Computed values

ZrV2H4 (space group I41/a) was studied in DFT-r2SCAN (remark: the magnetic order is undecided), where its largest local moment equals 0.30 μB, its spontaneous magnetization equals 0.00 T, its magnitude of the spin polarization at the Fermi level equals 0.00 % and its energy of the lowest non-ferromagnetic order relative to the ferromagnetic state equals -1 meV per magnetic atom.

NaNiCo3O8 (space group C2/m) was studied in r2SCAN+U, where its largest local moment equals 1.03 μB, its spontaneous magnetization equals 0.00 T and its energy of the lowest non-ferromagnetic order relative to the ferromagnetic state equals -13 meV per magnetic atom.